Crystal; Space group; Theory; Remark; Result
amorphous Ti58Hf37Ge5 oxide; -; r2SCAN+rVV10; a learned potential made the glass; mass per unit volume 6.03 g/cm³
MnNbNi6; P4/mmm; DFT-r2SCAN; -; "magnetization 0.64 T; P(E_F) -52 %"
As2O2Sr5; Ima2; r2SCANh; -; ΔH_f -2.1 eV atom⁻¹
Ge2Mn3Y; P63/mmc; r2SCAN + SOC; -; "magnetocrystalline anisotropy coefficient 0.60 MJ/m³; MAE 0.13 meV per magnetic atom; anisotropy field B_a 4.8 T; κ (magnetic hardness) 2.74; upper limit of the energy product 20 kJ/m³; spin magnetization 0.32 T"
Mo (110) coating on ZrO2-terminated BaZrO3 (001); -; r2SCAN+rVV10 with HSE06 band edges; -; electron Schottky barrier 1.06 eV
TiTa2NbO8; C222; DFT-PBEsol; -; ΔH_f -2.8 eV atom⁻¹
Nb5Ru6Zn; Cmmm; DFT-r2SCAN; -; "color coordinate L* 81; CIE a* -1; colour coordinate b* -2; C* 2"
HfSi8Ta2Ti; P2; PET-OMat-S (machine-learned potential); -; ΔH_f -0.5 eV atom⁻¹